Computed values

[r²SCAN] LaFeRuGe2 (I-4m2): resistivity times mean free path along worst axis = 30.4 ×10⁻¹⁶ Ω m²
[r²SCAN] Sc2Pd6Ga (No. 166): resistivity times mean free path along worst axis = 26.7 ×10⁻¹⁶ Ω m²
[r²SCAN] Pt3AuO6 (Cmmm): resistivity times mean free path along worst axis = 82.2 ×10⁻¹⁶ Ω m², spin polarisation of current = -42 %
[r²SCAN] Cr5FeIr6 (Immm): resistivity times mean free path along worst axis = 15.1 ×10⁻¹⁶ Ω m²
[r²SCAN] VPd5Pt4 (No. 12): resistivity times mean free path along worst axis = 19.9 ×10⁻¹⁶ Ω m²
[r²SCAN] Ba8Au5F (No. 82): resistivity times mean free path along worst axis = 54.8 ×10⁻¹⁶ Ω m²
[r²SCAN] Y4As2PSe (No. 10): resistivity times mean free path along worst axis = 27.2 ×10⁻¹⁶ Ω m²
[r²SCAN] TaNb2Pt3 (No. 51): resistivity times mean free path along worst axis = 26.4 ×10⁻¹⁶ Ω m²
[r²SCAN] Mg2Ir3Ge2 (R-3m): resistivity times mean free path along worst axis = 45.4 ×10⁻¹⁶ Ω m²
[r2SCAN+rVV10] Ta2VTe6 (No. 12): resistivity times mean free path along worst axis = 384 ×10⁻¹⁶ Ω m²
[r²SCAN] NiPt2Sn8 (No. 2): resistivity times mean free path along worst axis = 28.0 ×10⁻¹⁶ Ω m²
[r²SCAN] SrCuSn3 (No. 63): resistivity times mean free path along worst axis = 71.0 ×10⁻¹⁶ Ω m²
[r²SCAN] V4Fe (No. 12): resistivity times mean free path along worst axis = 9.87 ×10⁻¹⁶ Ω m², spin polarisation of current = 34 %
[r²SCAN] Sc3CrRu4 (No. 123): resistivity times mean free path along worst axis = 18.4 ×10⁻¹⁶ Ω m²
[r²SCAN] Y3Al2 (No. 127): resistivity times mean free path along worst axis = 33.2 ×10⁻¹⁶ Ω m²
[r2SCAN+rVV10] LaSc5Sb6 (No. 12): resistivity times mean free path along worst axis = 59.7 ×10⁻¹⁶ Ω m²
[r²SCAN] Sc3NiPt2 (P4/mmm): resistivity times mean free path along worst axis = 8.36 ×10⁻¹⁶ Ω m²
[r2SCAN+rVV10] As2Te5 (No. 12): resistivity times mean free path along worst axis = 995 ×10⁻¹⁶ Ω m²
[r²SCAN] CrPd5Bi (P4/mmm): resistivity times mean free path along worst axis = 17.4 ×10⁻¹⁶ Ω m²
[r²SCAN] V2Mn3Al3 (No. 71): resistivity times mean free path along worst axis = 189 ×10⁻¹⁶ Ω m²
[r²SCAN] Tb2Ni5C3 (No. 127): resistivity times mean free path along worst axis = 53.6 ×10⁻¹⁶ Ω m²
[r²SCAN] Sc3RhIn2AlGe2 (No. 38): resistivity times mean free path along worst axis = 31.9 ×10⁻¹⁶ Ω m²
[r2SCAN+rVV10] Cs3Y2ThS6 (No. 12): resistivity times mean free path along worst axis = 52.8 ×10⁻¹⁶ Ω m²
[r2SCAN+rVV10] Y4AuTeSe2 (No. 10): resistivity times mean free path along worst axis = 33.7 ×10⁻¹⁶ Ω m²